DFT results

WZr₄C₅ (R3̄m) / vdW-DF-C09 / volume of the conventional unit cell (hexagonal axes) 366.9 Å³ / number of atoms in the cell 30
willemite-type Zn₂GeO₄ / MACE-MPA-0 (machine-learned potential) / volume of the conventional unit cell (hexagonal axes, 126 atoms) 1758 Å³ / volume per atom 13.95 Å³
Ca2YSi5 (Amm2) / r2SCAN+rVV10 / volume of the conventional unit cell 337.4 Å³ / number of atoms in the cell 16
BiScO₃ (Pm3̄m) / PET-OMat-S (machine-learned potential) / volume of the conventional unit cell 67.54 Å³ / number of formula units Z 1
YAlGe (Cmcm) / r2SCAN / volume of the conventional unit cell 243.2 Å³ / number of formula units Z 4 / volume per atom 20.27 Å³
TiV (Imma) / HSE06 / volume of the conventional unit cell (Z = 4) 120.9 Å³ / volume per atom 15.12 Å³
CaYTiPt2 (I-4m2) / r2SCAN+SOC / volume of the conventional unit cell (Z = 2) 228.8 Å³
CaSr₃N₂F₂ (R3̄m) / PET-MAD-S 1.6 (machine-learned potential) / volume of the conventional unit cell (hexagonal axes, 48 atoms) 873.6 Å³
IrAgO₂ (R3̄m) / vdW-DF3-opt2 / volume of the conventional unit cell (hexagonal axes, Z = 3) 160.3 Å³ / volume per atom 13.36 Å³
Zr₂AlSiTe₂ (P4̄m2) / r2SCAN / volume of the conventional unit cell (Z = 1) 130.1 Å³ / volume per atom 21.69 Å³
Bi₂RbCs (P2₁/c) / r2SCAN / volume of the conventional unit cell 776.3 Å³ / number of formula units Z 4 / volume per atom 48.52 Å³
RbSbO₅H₄ (P1̄) / r2SCAN / volume of the conventional unit cell (Z = 2) 253.7 Å³ / volume per atom 11.53 Å³
K2ZrPoO6 (Fm-3m) / AM05 / volume of the conventional unit cell (Z = 4) 573.5 Å³
Sn₄ZnCdO₁₀ (Amm2) / PBEsol / volume of the conventional unit cell 438.6 Å³ / number of atoms in the cell 32
TaNb2V3N6 (Amm2) / PBEsol / volume of the conventional unit cell 226.6 Å³ / number of formula units Z 2
GeSiN2O (Cm) / PBE / volume of the conventional unit cell (Z = 4) 261.5 Å³
TcSb (Pnma) / r2SCAN / volume of the conventional unit cell 147.2 Å³ / number of atoms in the cell 8 / volume per atom 18.40 Å³
Ru₃Mo₂Co (P6̄m2) / SevenNet-0 (machine-learned potential) / volume of the conventional unit cell (Z = 1) 85.37 Å³
Pd₃Li₂B (P4₃32) / vdW-DF2 / volume of the conventional unit cell 341.5 Å³ / number of formula units Z 4
Au₅Mo (P6̄2m) / PBEsol / volume of the conventional unit cell 100.2 Å³ / number of formula units Z 1 / volume per atom 16.70 Å³
AlInSbAs (R3m) / PBEsol / volume of the conventional unit cell (hexagonal axes) 344.2 Å³ / number of formula units Z 3 / volume per atom 28.68 Å³
TiZr₃S₈ (R3̄m) / LDA / volume of the conventional unit cell (hexagonal axes) 755.8 Å³ / number of atoms in the cell 36
IrAmBa₂O₆ (Fm3̄m) / r2SCAN / volume of the conventional unit cell 595.6 Å³ / number of atoms in the cell 40 / volume per atom 14.89 Å³
Al₃In₂P₄Sb (R3m) / PBEsol / volume of the conventional unit cell (hexagonal axes) 720.2 Å³ / number of formula units Z 3
FeMn₂MoB₄ (Pm) / r2SCAN / volume of the conventional unit cell 72.00 Å³ / number of formula units Z 1 / volume per atom 9.000 Å³
VCu₂KO₄ (I4̄2m) / SOGGA11 / volume of the conventional unit cell (Z = 2) 220.8 Å³
NbSnSSe3 (P3m1) / r2SCAN+rVV10 / volume of the conventional unit cell (Z = 1) 141.4 Å³
WMo (P4/nmm) / LDA / volume of the conventional unit cell 60.67 Å³ / number of formula units Z 2
Zn3Ga2Se6 (Cm) / HSE06 / volume of the conventional unit cell 534.6 Å³ / number of atoms in the cell 22
CaMgS₂ (R3̄m) / r2SCAN+SOC / volume of the conventional unit cell (hexagonal axes, Z = 3) 243.0 Å³ / volume per atom 20.25 Å³
Ni₉NbSc₂ (P4/mmm) / r2SCAN / volume of the conventional unit cell (12 atoms) 146.8 Å³ / volume per atom 12.23 Å³
SrGa2As2 (P63/mmc) / r2SCAN / volume of the conventional unit cell 244.1 Å³ / number of atoms in the cell 10 / volume per atom 24.41 Å³